Formula & Symmetry & Method & Formation energy per atom [eV/atom] \\
\hline
Ba3SrSi2S8 & C2 & PET-OMat-S (machine-learned potential) & -1.6 \\